Computed values

| Formula | Space group | Method | Result |
|---|---|---|---|
| BaVS₃ (barium vanadium sulfide) | No. 62 | DFT-r2SCAN | mean Ba Bader volume 26.9 Å³; mean V Bader volume 9.3 Å³; mean S Bader volume 27.5 Å³ |
| Ac2ReO5 | I4/m | DFT-r2SCAN | mean Ac Bader volume 21.6 Å³; mean Re Bader volume 13.7 Å³; mean O Bader volume 14.8 Å³ |
| palladium indium telluride PdInTe₄ | No. 12 | r²SCAN+rVV10 | mean Pd Bader volume 18.7 Å³; mean In Bader volume 20.1 Å³; mean Te Bader volume 31.3 Å³ |
| strontium rhodium iridium oxide Sr₈Rh₃IrO₁₆ | No. 82 | DFT-r2SCAN | mean Sr Bader volume 16.4 Å³; mean Rh Bader volume 10.8 Å³; mean Ir Bader volume 11.2 Å³; mean O Bader volume 13.2 Å³ |